crystal	symmetry	system	functional	remark	result	lab value
amorphous As20Ge10Se57.4S12.6	-	-	a learned potential	-	mass density 3.848 g/cm³; atomic density (N) 32.356 atoms/nm³; average number of nearest neighbors per atom 2.404	-
monoclinic W2Mo3S6Se4	Cm	two-dimensional crystal, 2 layers	r²SCAN+D3(BJ)	-	cleaving energy 0.5 J/m2	-
orthorhombic Cu3AsS3Se	Amm2	-	PBEsol	-	V/N 19 A^3/atom	-
BaLu2Si3O10	P21/m	-	r²SCAN shifted to the HSE06 gap	-	static refractive index n(0) 1.73; optical dielectric constant 3.00; refractive index at 589 nm 1.75; Δn(λ → ∞) 0.020; birefringence (λ = 589 nm) 0.022; Abbe number V_d 66	-
triclinic C16H28Cl2N4NiO8	P-1	-	r²SCAN+rVV10	-	electron effective mass m_e* at 2° to [011] 16 m_e	-
rhombohedral CdSe	R3m	-	HSE06	-	calculated minimum direct band gap 1.547 eV	CdSe (P63mc): band gap = 1.74 eV (300 K)
orthorhombic HfRh6In5	Cmmm	-	r2SCAN	metallic, and in good metals electrons carry most of the heat	K/G 2.54; longitudinal elastic wave velocity (v_l) 4.83 km s⁻¹; transverse wave speed c_T 2.45 km s⁻¹; Debye sound velocity v_D 2.75 km s⁻¹; T_D 321 K; minimum lattice thermal conductivity κ_min 0.83 W m-1 K-1	-
SbOF3	P212121	-	r²SCAN shifted to the HSE06 gap	-	a-axis refractive index at 589 nm 1.68; n (E ∥ b, λ = 589 nm) 1.61; refractive index n in the crystallographic c direction at λ = 589 nm 1.63	-
tetragonal NaLaFeO4	I4mm	-	HSE06	-	calculated energy gap for one spin direction 2.54 eV	-
rhombohedral K3La3PaS8	R-3m	-	r²SCAN+rVV10 shifted to the HSE06 gap	-	static refractive index n(0) 2.08; optical dielectric constant 4.33; refractive index at 589 nm 2.14; Δn(λ → ∞) 0.155; birefringence (λ = 589 nm) 0.213; threshold energy for direct absorption of 1 per micrometer 2.00 eV	-
monoclinic NpTaO5	C2/c	-	r²SCAN+U	-	distance to the convex hull 20 meV atom⁻¹; ρ 8.47 g/cm³	-
cubic LaRuF6	Fm-3m	-	r2SCAN	-	net magnetic moment μ 0.0 μB/atom	-
Pd5AuIn3	P63/mcm	at 2.5 GPa	HSE06	-	V/N 17 A^3/atom	-
crystalline Hf3TaC4/a-Al2O3 interface, with 7 O/nm² at the interface	-	-	r2SCAN	a learned potential made the glass	vacuum WF of the gate electrode with the dielectric removed 4.828 eV	-
(010) monoclinic CuV4O11 surface	Cm	terminated by CuV4O11 over CuV4O11, from the bulk band edges	r2SCAN	-	surface EA 6.7 eV	-
Zn5Se4S	P3m1	-	r2SCAN	signs depend on the cell's orientation	ionic contribution to the electro-optic coefficient r33 0.20 pm/V; ionic contribution to the electro-optic coefficient r13 -0.25 pm/V; ionic contribution to the electro-optic coefficient r51 -0.22 pm/V; ionic contribution to the electro-optic coefficient r22 -0.04 pm/V	-
tetragonal AuGaAl	P42/mmc	-	r2SCAN	-	spectral width of the indefinite-permittivity range 0.00 eV; avg. Im ε_inter for λ from 800 to 2500 nm 12	-
Ba4BiAsBr2	P2/m	-	r²SCAN+rVV10 shifted to the HSE06 gap	-	static refractive index n(0) 2.51; optical dielectric constant 6.32; refractive index at 589 nm 2.85; Δn(λ → ∞) 0.050; birefringence (λ = 589 nm) 0.291; threshold energy for direct absorption of 1 per micrometer 1.39 eV	-
trigonal ZrVAt6	P-31m	neutral Zr on the At site, 24-atom cell	CAM-B3LYP	-	max. atomic spin moment m_s 2.682 Bohr magnetons	-
Ti3Co3BeB2	P-62m	spin-orbit: if heavy	r²SCAN with the coupling to phonons	-	r2SCAN electronic specific heat coefficient γ, including any spin-orbit correction 9.58 mJ/(mol K²)	-
LiHgSI	Pmma	-	r²SCAN+rVV10	-	distance to the convex hull 0.0 meV atom⁻¹; E_coh per atom 2.53 eV/atom; ρ 5.39 g/cm³; ΔH_f (incl. SOC) -0.808 eV/atom	-
triclinic Tl2CaHgF6	P-1	-	r2SCAN	-	distance to the convex hull 43 meV atom⁻¹; E_coh per atom 3.69 eV/atom; ρ 7.17 g/cm³; ΔH_f (incl. SOC) -2.447 eV/atom	-
Co2AlGe	Fm-3m	(110) surface	r2SCAN	-	work function Φ 4.7 eV	-
Ba2La2Sb2O	I4/mmm	-	r²SCAN+rVV10	metallic, and in good metals electrons carry most of the heat	K/G 2.04; longitudinal elastic wave velocity (v_l) 3.72 km s⁻¹; transverse wave speed c_T 2.02 km s⁻¹; Debye sound velocity v_D 2.26 km s⁻¹; T_D 211 K; minimum lattice thermal conductivity κ_min 0.43 W m-1 K-1	-
monoclinic Ag2B2Se3S	C2	at 300 K	r2SCAN	-	single-grain lattice thermal conductivity κ_l (a axis, 100 nm grain) 0.74 W m-1 K-1; lattice contribution to the thermal conductivity along b within one grain of size 100 nm 0.93 W m-1 K-1; c-axis lattice thermal conductivity of a single 100 nm grain 0.90 W m-1 K-1	-
monoclinic YSbS3	P21/m	Te atom occupying a Sb lattice site, in the growth that favours it most	r²SCAN+rVV10 with HSE06 band edges	further charges may be stable	E_form at the VBM (q = +1) -0.05 eV; E_form at the VBM (q = 0) 0.79 eV; E_form at the VBM (q = -1) 1.62 eV	-
rhombohedral NaAg2CrBr6	R3	-	r²SCAN+U+rVV10	-	average Bader charge of Na 0.87 e; average Bader charge of Ag 0.53 e; average Bader charge of Cr 1.50 e; average Bader charge of Br -0.57 e	-
(10-17) rhombohedral As2Se2S surface	R-3m	terminated by Se over As	r²SCAN+rVV10	-	outward relaxation of surface Se atoms relative to the slab center 0.15 Å	-
KNi2(SeO4)2(OH)·H2O	Cm	-	HSE06	-	calculated smallest direct gap 4.69 eV	-
tetragonal Nb4CoNi	I422	-	r2SCAN	without LO-TO splitting	maximum zone-center phonon frequency (no LO-TO splitting) 314 cm-1	-
monoclinic BaNi3Sb2	C2/m	-	r2SCAN	-	(ρλ)_max (worst transport axis) 97.5 ×10⁻¹⁶ Ω m²	-
MoFe2Ni	P4/mmm	-	r2SCAN	-	shear modulus μ 83.6 GPa; elastic modulus (E) 220 GPa; Poisson ratio (ν) 0.32; ρ 9.25 g/cm³; modulus of hydrostatic compression 196 GPa; universal elastic anisotropy (A_U) 5.6	-